First-principles data

La₂P₃N₇ (C2/c, monoclinic), for T = 600 K
functional: r²SCAN
κph ∥ a: 8.1 W/m-K
lattice contribution to the b-axis thermal conductivity: 6.9 W/m-K
lattice thermal conductivity along the c axis: 8.8 W/m-K

ordered Sc₀.₂₅Al₀.₇₅N (Cm, monoclinic), for T = 300 K
functional: r²SCAN
lattice contribution to the thermal conductivity: 85 W/m-K
lattice thermal conductivity κl in the absence of isotopic disorder: 85 W/m-K
lattice thermal conductivity at a grain size of 100 nm: 38 W/m-K
thermal diffusivity α (lattice only): 36 mm²/s
ρc_v: 2.36 MJ/(m³ K)
specific-heat-weighted anharmonic phonon linewidth in percent of frequency: 0.31

Bi2Se2S (R3m), at 300 K
functional: r2SCAN+rVV10
lattice contribution to the thermal conductivity: 2.0 W/m-K
lattice thermal conductivity κl in the absence of isotopic disorder: 2.0 W/m-K
lattice thermal conductivity at a grain size of 100 nm: 1.4 W/m-K
thermal diffusivity α (lattice only): 1.4 mm²/s
ρc_v: 1.43 MJ/(m³ K)
specific-heat-weighted anharmonic phonon linewidth in percent of frequency: 3.6

wurtzite gallium phosphide (P6₃mc, hexagonal), for T = 600 K
functional: r²SCAN
κph ∥ a: 44 W/m-K
lattice contribution to the b-axis thermal conductivity: 44 W/m-K
lattice thermal conductivity along the c axis: 42 W/m-K

Na₂Si₂S₅ (Cmcm, orthorhombic), for T = 300 K
functional: r²SCAN
lattice contribution to the thermal conductivity: 0.59 W/m-K
lattice thermal conductivity κl in the absence of isotopic disorder: 0.59 W/m-K
lattice thermal conductivity at a grain size of 100 nm: 0.53 W/m-K
thermal diffusivity α (lattice only): 0.39 mm²/s
ρc_v: 1.52 MJ/(m³ K)
specific-heat-weighted anharmonic phonon linewidth in percent of frequency: 7.7

GaSiAsS (P3m1, trigonal), for T = 600 K
functional: r2SCAN+rVV10
κph ∥ a: 20 W/m-K
lattice contribution to the b-axis thermal conductivity: 20 W/m-K
lattice thermal conductivity along the c axis: 1.2 W/m-K

ZrPN3 (C2/c), at 600 K
functional: r²SCAN
lattice contribution to the thermal conductivity: 4.5 W/m-K
lattice thermal conductivity κl in the absence of isotopic disorder: 4.5 W/m-K
lattice thermal conductivity at a grain size of 100 nm: 3.5 W/m-K
thermal diffusivity α (lattice only): 1.4 mm²/s
ρc_v: 3.23 MJ/(m³ K)
specific-heat-weighted anharmonic phonon linewidth in percent of frequency: 2.9

SrLaCuGaO5 (Cm), at 300 K
functional: r²SCAN
lattice contribution to the thermal conductivity: 2.5 W/m-K
lattice thermal conductivity κl in the absence of isotopic disorder: 2.5 W/m-K
lattice thermal conductivity at a grain size of 100 nm: 2.0 W/m-K
thermal diffusivity α (lattice only): 0.99 mm²/s
ρc_v: 2.52 MJ/(m³ K)
specific-heat-weighted anharmonic phonon linewidth in percent of frequency: 3.8

FeNbO₄ (iron(III) niobate) (C2/m, monoclinic), for T = 300 K
functional: r2SCAN+U
κph ∥ a: 7.9 W/m-K
lattice contribution to the b-axis thermal conductivity: 11 W/m-K
lattice thermal conductivity along the c axis: 7.1 W/m-K

Ba₄Mn₃ScO₁₂ (R3̄m, rhombohedral), for T = 600 K
functional: r2SCAN+U
lattice contribution to the thermal conductivity: 2.2 W/m-K
lattice thermal conductivity κl in the absence of isotopic disorder: 2.2 W/m-K
lattice thermal conductivity at a grain size of 100 nm: 1.8 W/m-K
thermal diffusivity α (lattice only): 0.74 mm²/s
ρc_v: 2.94 MJ/(m³ K)
specific-heat-weighted anharmonic phonon linewidth in percent of frequency: 3.8

PdSe₂O₅ (C2/c, monoclinic), for T = 300 K
functional: r2SCAN+rVV10
κph ∥ a: 2.9 W/m-K
lattice contribution to the b-axis thermal conductivity: 3.5 W/m-K
lattice thermal conductivity along the c axis: 4.9 W/m-K

In2HfO5 (Pnma), at 300 K
functional: r²SCAN
κph ∥ a: 2.9 W/m-K
lattice contribution to the b-axis thermal conductivity: 2.8 W/m-K
lattice thermal conductivity along the c axis: 2.1 W/m-K